DFT results

Crystal & Space group & Case & Method & Remark & Result \\
\hline
Y3Zn2Ga & P-3m1 & - & DFT-PBEsol & - & elastic constant C33 141.1 GPa; elastic constant C44 34.05 GPa; Drude plasma energy (mean over directions) 3.500 eV; Drude plasma energy (in the basal plane) 3.593 eV; Drude plasma energy (along c) 3.307 eV; resistivity times mean free path, ρλ (mean over directions) 15.00 10⁻¹⁶ Ω m² \\
Nb4InB2P & P-6m2 & - & DFT (r2SCAN) & - & volume 15.4 Å³/atom \\
α-AgGaO2 & - & antisite Ga on the Ag sublattice, atomic chemical potentials pinned by the products of host decomposition & r2SCAN with HSE06 band edges & further charges may be stable & formation energy with Fermi level in mid gap 3.50 eV \\
Y3Zn2In3 & Cmcm, orthorhombic & - & DFT (r2SCAN) & - & states at the Fermi level per eV per atom of its element (Y 4d) 0.76; states at the Fermi level per eV per atom of its element (Zn 3d) 0.012; states at the Fermi level per eV per atom of its element (In 5s) 0.020; states at the Fermi level per eV per atom of its element (In 5p) 0.24 \\
PbUO4 & C2/c, monoclinic & - & DFT (r2SCAN) & - & electrons per atom (filled shells, Pb 6s) 1.8; band centre from the valence band top (filled shells, Pb 6s) -5.03 eV; electrons per atom (filled shells, Pb 6p) 0.9; band centre from the valence band top (filled shells, Pb 6p) -2.59 eV; electrons per atom (filled shells, U 6d) 1.7; band centre from the valence band top (filled shells, U 6d) -3.18 eV \\
Y3Zr2N4 & C2/m, monoclinic & - & phonons alone in PBEsol, at 300 K & - & mean free path of electrons at 300 K 6.6 nm \\
MgNbFe4 & F-43m, cubic & - & DFT (r2SCAN) & - & nearest neighbours (Fe–Fe) 2.41 Å; nearest neighbours (Mg–Fe) 2.85 Å; nearest neighbours (Nb–Fe) 2.85 Å \\
SrMgP3O2N5 & P21/c & Mn on Mg's site & hybrid DFT (HSE06) & - & transition level above valence band (+1/0) 1.01 eV; transition level below conduction band (+1/0) 4.60 eV; transition level above valence band (0/-1) 5.17 eV; transition level below conduction band (0/-1) 0.44 eV; transition level above valence band (-1/-3) 5.51 eV; transition level below conduction band (-1/-3) 0.10 eV \\
a-Ti12.1Ge10.5Ta9.2O68.2 & - & - & r2SCAN+rVV10 & a learned potential made the glass; this method failed its lab check; its conductivities tend to be low & Allen-Feldman thermal conductivity (100 K) 0.383 W/(m K); Allen-Feldman thermal conductivity (150 K) 0.514 W/(m K); Allen-Feldman thermal conductivity (200 K) 0.606 W/(m K); Allen-Feldman thermal conductivity (250 K) 0.673 W/(m K); Allen-Feldman thermal conductivity (400 K) 0.790 W/(m K); Allen-Feldman thermal conductivity (500 K) 0.831 W/(m K) \\
AgSbF4 & I41md & - & DFT (r2SCAN) & - & density 4.58 g/cm³ \\
Zn3P2S8 & P-4n2, tetragonal & - & DFT (r2SCAN) & - & field gradient Vzz (P) -2.66 ×10²¹ V/m²; field gradient's asymmetry (P) 0.89 \\
InTeBr & P3m1 & - & an independent-particle absorption spectrum (r2SCAN+rVV10, shifted to HSE06's gap) & - & computed height of the onset of absorption above the band gap 0.02 eV; birefringence at 589 nm 0.244; refractive index at 589 nm 2.68 \\
Zr2AgCu & P4mm, tetragonal & - & TM & doubtful: the cell isn't fully relaxed & density of states within about 0.2 eV of the Fermi level 0.583 states/eV per atom; mean Fermi velocity 4.695 10⁵ m/s \\
LaAsTe & Pnma & - & DFT (r2SCAN) & - & bulk modulus 61 GPa \\
ordered In0.5Al0.5Sb & P-4m2, tetragonal & - & r2SCAN+rVV10 and r2SCAN & - & largest longitudinal e 0.10 C/m²; largest longitudinal d 1.4 pC/N; largest shear d 2.5 pC/N; size of hydrostatic d 0.0 pC/N; largest longitudinal g 11.7 mV m/N; largest thickness coupling k2 0.1 % \\
Ca3LaSn2 & Pmc21, orthorhombic & - & DFT (r2SCAN) & - & shear modulus 20.6 GPa; Young's modulus 52.5 GPa; Poisson ratio 0.27; density 4.20 g/cm³; hydrostatic bulk modulus 37.7 GPa; universal anisotropy index 0.81 \\
β-Al0.5Ga1.5O3/β-Al1.25In0.5Ga0.25O3 on β-Al0.5Ga1.5O3(001) & - & - & a dielectric-dependent hybrid + spin-orbit coupling & this method failed a lab check: barrier for holes & hole barrier from the first layer into the second 0.016 eV \\
Rb3Sc2PuS6 & C2/m, monoclinic & - & r2SCAN+rVV10 & - & mean Bader basin volume (Rb) 26.5 Å³; mean Bader basin volume (Sc) 10.5 Å³; mean Bader basin volume (Pu) 20.3 Å³; mean Bader basin volume (S) 30.8 Å³ \\
C22H12MnO8 & P-1 & - & r2SCAN+rVV10 & - & shear modulus 15.8 GPa; Young's modulus 41.5 GPa; Poisson ratio 0.32; density 1.85 g/cm³; hydrostatic bulk modulus 22.8 GPa; universal anisotropy index 10 \\
ZnNi2Ga & P4/mmm, tetragonal & - & DFT-PBEsol & - & volume 11.7 Å³/atom \\
Ga2(SeO4)3 & R-3, rhombohedral & - & DFT (r2SCAN) & - & volume 13.6 Å³/atom \\
Mg4Pt2Ag3 & C2/m, monoclinic & - & DFT (r2SCAN) & - & absorption of a small sphere in water (400 to 700 nm) 28 μm²/μm³; absorption of a small sphere in water (700 to 1350 nm) 1.9 μm²/μm³ \\
Ca2ZnBi2 & Cmc21, orthorhombic & - & HSE06 + spin-orbit coupling & - & undoped Seebeck coefficient (a, 300 K) -65 μV/K; undoped Seebeck coefficient (a, 600 K) -87 μV/K; undoped Seebeck coefficient (a, 900 K) -97 μV/K; undoped Seebeck coefficient (b, 300 K) 22 μV/K; undoped Seebeck coefficient (b, 600 K) 54 μV/K; undoped Seebeck coefficient (b, 900 K) 74 μV/K \\
Ir6Zn5Ga & Immm, orthorhombic & - & DFT (r2SCAN) & - & mean Bader charge (Ir) -0.67 e; mean Bader charge (Zn) 0.63 e; mean Bader charge (Ga) 0.87 e \\
Y3Ag4Si4 & Immm & - & DFT (r2SCAN) & - & unscreened plasma energy of free electrons 2.95 eV; least unscreened plasma energy over polarisations 2.08 eV; lowest plasmon 14.46 eV; sunlight absorbed by an opaque piece 51 %; daylight through a 10 nm film 24 %; width of hyperbolic range 0.00 eV \\
Li4VN3 & Ibca & - & DFT (r2SCAN) & - & electrons per atom (filled shells, V 3d) 3.2; band centre from the valence band top (filled shells, V 3d) -2.53 eV; electrons per atom (filled shells, N 2p) 4.5; band centre from the valence band top (filled shells, N 2p) -1.80 eV \\
CdS(10-10) contacted by Ni2Si & - & - & r2SCAN with HSE06 band edges & this method failed a lab check: a barrier's change between two contacts on one III–V crystal; this method failed a lab check: a barrier's change between two nitrides or other such compounds on Si or Ge & electron barrier 0.361 eV; hole barrier 1.80 eV \\
Cu3Si & I4/mmm & - & DFT (r2SCAN) & - & plasma energy (a) 7.6 eV; plasma energy (c) 6.9 eV \\
half-Heusler LiAlGe & - & at a temperature of 600 K & DFT (r2SCAN) & - & lattice thermal conductivity 8.4 W/(m K); isotopically pure lattice thermal conductivity 8.6 W/(m K); lattice thermal conductivity in 100 nm grains 5.2 W/(m K); lattice thermal diffusivity 3.7 mm²/s; isochoric heat capacity 2.26 MJ/(m³ K); heat capacity weighted anharmonic linewidth percent of frequency 2.1 \\
NaSc(HPO4)2 & Cc & (010) surface, ending in HO over 2 O, O, H, half a plane of P, PO, O and HO & DFT (r2SCAN) & - & surface energy 0.63 J/m2 \\
BaHgPuTe3 & P21/m & - & r2SCAN+rVV10 & - & nearest neighbours (Hg–Hg) 2.95 Å; nearest neighbours (Pu–Te) 3.12 Å; nearest neighbours (Hg–Te) 3.13 Å; nearest neighbours (Ba–Te) 3.41 Å \\
double perovskite Sr2CuIrO6 & - & - & r2SCAN+U & - & energy above hull 0.0 meV/atom; density 7.11 g/cm³; formation energy with spin-orbit coupling -1.907 eV/atom \\